Simulation summary

When sodium tetrachloroiodate (NaICl<sub>4</sub>) (C2/c) is calculated with r2SCAN+rVV10, the ΔE<sub>hull</sub> is 21 meV per atom, the cohesive energy (E<sub>coh</sub>) is 2.24 eV/atom, the density is 2.73 g/cm³ and the formation energy per atom including spin-orbit coupling is -0.933 eV/atom.

When Ag2GeTe3 (Cc) is calculated with r2SCAN+rVV10, the ΔE<sub>hull</sub> is 13 meV per atom, the cohesive energy (E<sub>coh</sub>) is 3.04 eV/atom, the density is 6.09 g/cm³ and the formation energy per atom including spin-orbit coupling is -0.048 eV/atom.

We ran r2SCAN+rVV10 on USnS<sub>3</sub> (Pnma) and found that its ΔE<sub>hull</sub> is 67 meV per atom, its cohesive energy (E<sub>coh</sub>) is 4.96 eV/atom, its density is 5.52 g/cm³ and its formation energy per atom including spin-orbit coupling is -1.222 eV/atom.

We ran r2SCAN on LaGaV<sub>2</sub>O<sub>8</sub> (P-3m1) and found that its ΔE<sub>hull</sub> is 52 meV per atom, its cohesive energy (E<sub>coh</sub>) is 5.99 eV/atom and its density is 4.30 g/cm³.